Calculated properties

Task: estimate the DFT-HSE06 result for Hg₂Nb₂O₇ pyrochlore.
Answer: complexity factor of the electrons in HSE06 1, electron mass in HSE06, in the lightest direction 0.30 mₑ, electron mass in HSE06, in the heaviest direction 0.30 mₑ, least vertical distance from the electrons' band to the next, near its edge, in HSE06 2.43 eV, assured complexity factor of the electrons in HSE06 1 and assured density-of-states mass of the electrons in HSE06 0.29 mₑ